| Crystal | Symmetry | System | observed | Theory | Remark | Result |
|---|---|---|---|---|---|---|
| BaBe2(BO3)2 | C2/m | - | - | r2SCAN | - | volumetric mass density 3.76 g/cm3; cohesive energy 6.50 eV/atom |
| GdNiSb | F4̄3m | - | - | r2SCAN | - | net spin moment 0.00 μB per atom |
| Ti₃MnC₃N | Pm3̄m | - | - | r2SCAN | - | net spin moment 0.37 μB per atom |
| CaYH4 | P4/mmm | - | - | r2SCAN | - | mean atomic volume 12.3 Å³/atom |
| B2 PdCu | Pm3̄m | +3% biaxial strain in the (110) plane | - | PBE | doubtful | D(E) averaged from about 0.2 eV below to about 0.2 eV above E_F 0.667 states/eV per atom; average in-plane stress (tensile positive) 6.475 GPa |
| half-Heusler MgNiSb | F4̄3m | wavelength: 250, thickness: 10 | - | PBEsol | - | CIE b* -28; CIELAB chroma C*_ab 31; planar-surface α_s 45 %; daylight transmittance at a film thickness of 10 nm 63 %; width of the photon-energy interval showing hyperbolic behaviour 0.00 eV; reflectance contrast between polarisations at 250 nm 0 points |
| lithium fluoroborate (LiBF₄) | Cmcm | - | LiBF4 (orthorhombic): density = 1.967 g/cm³ | r2SCAN | - | volumetric mass density 2.59 g/cm3; formation energy with respect to competing phases -80 meV/atom; cohesive energy 5.06 eV/atom |
| 2H-SnS2 | P-3m1 | - | - | PBE+D3 | - | mean atomic volume 23.3 Å³/atom |